{"compound": "TaTi₂W₆", "space_group": "C2/m", "method": "HSE12", "density of states within about 0.2 eV of the Fermi level [states/eV per atom]": 0.608}
{"compound": "FeScO3", "space_group": "P63/mmc", "method": "HSE06 hybrid DFT", "electronic permittivity": 4.68, "refractive index": 2.16, "birefringence": 0.027, "reflectance below the gap": 0.135, "electronic polarisability [Å³ per formula unit]": 7.42}
{"compound": "Ga₂MnTi₆", "space_group": "P-62m", "method": "r2SCAN meta-GGA", "remark": "metallic, and in good metals electrons carry most of the heat", "bulk over shear modulus": 1.71, "longitudinal sound speed [km/s]": 5.65, "transverse sound speed [km/s]": 3.24, "mean sound speed [km/s]": 3.59, "Debye temperature [K]": 423, "minimum lattice thermal conductivity [W/(m K)]": 1.1}
{"compound": "Sc7Zr2S11", "space_group": "P-1", "method": "r2SCAN+rVV10", "formation energy [eV/atom]": -2.14}
{"compound": "Ba₄FeO₈Ta", "space_group": "Cmmm", "method": "r2SCAN+U", "formation energy [eV/atom]": -2.99}
{"compound": "As₂CdSr₂", "space_group": "Cmc2₁", "system": "T/K = 300", "method": "r2SCAN+rVV10", "cubic forces at classical thermal displacements percent of harmonic": 19, "four phonon percent of heat carrying phonons scattering": 5, "tunnelling percent of conductivity": 7}
{"compound": "AgBiSSe", "space_group": "P6₃mc", "method": "HSE06 + spin-orbit coupling", "undoped Seebeck coefficient (a, 600 K) [μV/K]": -539, "undoped Seebeck coefficient (a, 900 K) [μV/K]": -340, "undoped Seebeck coefficient (c, 600 K) [μV/K]": 303, "undoped Seebeck coefficient (c, 900 K) [μV/K]": 289}
{"compound": "ordered PbZnSe₀.₅S₀.₅Te", "space_group": "Pm", "method": "DFT (PBEsol)", "hole mass (harmonic mean over directions) [m_e]": 0.558, "shear modulus (Hill average) [GPa]": 19.07, "Young's modulus (Hill average) [GPa]": 49.90, "Poisson's ratio (Hill average)": 0.309, "longitudinal speed of sound in a polycrystal [km/s]": 3.183}
{"compound": "N₂STe₂Y₄", "space_group": "C2/m", "method": "r2SCAN meta-GGA", "hole mass (harmonic mean over directions) [m_e]": 0.385}
{"compound": "VNiPt3", "space_group": "C2/c", "method": "r2SCAN meta-GGA", "magnetic moment [μB/atom]": 0.00}
{"compound": "GaAlP2", "space_group": "R3m", "system": "interstitial H, in the growth that favours it most", "method": "r2SCAN with HSE06 band edges", "formation energy with Fermi level at valence band top (charge +1) [eV]": 1.05, "formation energy with Fermi level at valence band top (charge 0) [eV]": 3.01, "formation energy with Fermi level at valence band top (charge -1) [eV]": 3.40}
{"compound": "CrGeNb", "space_group": "Pnma", "method": "r2SCAN meta-GGA", "volume [Å³/atom]": 15.5}
{"compound": "(010)-oriented Ca₂CoO₆W surface", "space_group": "P2₁/c", "system": "top layer O, then O, from the bulk band edges", "method": "HSE06 hybrid DFT", "surface electron affinity [eV]": 3.22}
{"compound": "Lu₂O₃", "space_group": "Cmcm", "method": "DFT (PBEsol)", "hole mass (harmonic mean over directions) [m_e]": 1.083}
{"compound": "inverse Heusler CoGaMn₂", "system": "In atom occupying a Mn lattice site (next to 4 Co and 4 Mn), 1-in-16 replacement", "method": "DFT (PBEsol)", "remark": "doubtful", "density of states within about 0.4 eV of the Fermi level [states/eV per atom]": 0.639, "spin polarisation near the Fermi level [%]": 49.43, "net spin moment of the cell [μB]": 12.1, "largest spin moment on one atom [μB]": 2.646}
{"compound": "monoclinic HfO2", "space_group": "P21/c", "system": "La on Hf's site next to Y on Hf's site", "method": "HSE06 hybrid DFT", "remark": "the host may rearrange around La_Hf–Y_Hf(0)", "binding energy (positive if they attract) (between neutral defects) [eV]": 0.96}
{"compound": "(103)-oriented As₂OSr₄ surface", "space_group": "I4/mmm", "system": "top layer half a plane of Sr, then As, from the bulk band edges", "method": "r2SCAN+rVV10", "surface ionization energy [eV]": 2.05}
{"compound": "AgSnZn", "space_group": "C2/m", "method": "r2SCAN meta-GGA", "mean Bader basin volume (Ag) [Å³]": 19.7, "mean Bader basin volume (Zn) [Å³]": 15.2, "mean Bader basin volume (Sn) [Å³]": 25.4}
{"compound": "Ba5Al4Bi5", "space_group": "P4nc", "method": "r2SCAN+rVV10", "states at the Fermi level per eV per atom of its element (Ba 5d)": 0.25, "states at the Fermi level per eV per atom of its element (Al 3p)": 0.23, "states at the Fermi level per eV per atom of its element (Bi 6s)": 0.012, "states at the Fermi level per eV per atom of its element (Bi 6p)": 0.98}
{"compound": "RuZn", "space_group": "P4/nmm", "method": "r2SCAN meta-GGA", "colour CIELAB (L*)": 84, "colour CIELAB (a*)": 1, "colour CIELAB (b*)": -2, "colour CIELAB (C*)": 2}
{"compound": "Ba₃Br₂Fe₂O₅", "space_group": "I2₁3", "method": "r2SCAN meta-GGA", "Neel temperature [K]": 597, "mean field temperature [K]": 1150, "Curie Weiss temperature [K]": -1120, "magnon bandwidth [meV]": 128, "fastest magnon speed [km/s]": 40}
{"compound": "cubic O₃Sc₂", "system": "Al atom occupying a Sc lattice site next to a Sc vacancy defect", "method": "PBE0", "remark": "the host may rearrange around Al_Sc–v_Sc(+1)", "transition level above valence band (+1/0) [eV]": 1.41}
{"compound": "CdPd₃", "space_group": "P6₃/mmc", "method": "rev-vdW-DF2", "density of states within about 0.4 eV of the Fermi level [states/eV per atom]": 0.879}
{"compound": "TiB₂ contact to AlN(10-10)", "method": "r2SCAN with HSE06 band edges", "remark": "this method failed its lab check", "electron barrier [eV]": 2.53, "hole barrier [eV]": 3.08}
{"compound": "C₁₅H₁₅BF₄N₂", "space_group": "P2₁", "method": "r2SCAN+rVV10", "electron density of states mass [m_e]": 7.2, "effective density of conduction states at 300 K [per cm³]": 4.9e+20, "distance to the next conduction band [eV]": 0.00, "hole mass [m_e]": 5.5, "hole density of states mass [m_e]": 5.1, "effective density of valence states at 300 K [per cm³]": 2.9e+20}
{"compound": "AsGaSZn", "space_group": "R3m", "system": "using the CdGaAsS cell parameters", "method": "HISS", "theoretical smallest direct gap [eV]": 1.662}
{"compound": "CeIr2Ge2", "space_group": "P4/nmm", "method": "r2SCAN meta-GGA", "electrons per atom (filled shells, Ge 4s)": 1.3, "band centre from the Fermi level (filled shells, Ge 4s) [eV]": -9.46, "electrons per atom (filled shells, Ge 4p)": 2.7, "band centre from the Fermi level (filled shells, Ge 4p) [eV]": -3.96}
{"compound": "CuOF2", "space_group": "C2/m", "method": "r2SCAN+rVV10", "quadrupole coupling size (O) [MHz]": 8.82, "highest NQR line (O) [MHz]": 2.65}
{"compound": "InP", "space_group": "P42/mnm", "method": "DD-RSH-CAM", "theoretical band gap [eV]": 1.39, "lab value": "InP (phase not stated): band gap 1.35 eV (direct, approximate)"}
{"compound": "HgTiS2", "space_group": "R-3m", "method": "Meep, on r2SCAN+rVV10", "wire-grid extinction ratio at 365 nm [dB]": 11.3, "wire-grid transmittance at 365 nm [%]": 70}
{"compound": "PtF₄(110) on Th₃N₄(0001)", "method": "r2SCAN+rVV10", "work of separation [J/m²]": 3.72, "shortest distance across [Å]": 2.00, "interface dipole [eV]": 2.98}
{"compound": "marcasite-type As₂Ru", "method": "r2SCAN meta-GGA", "bulk modulus [GPa]": 163}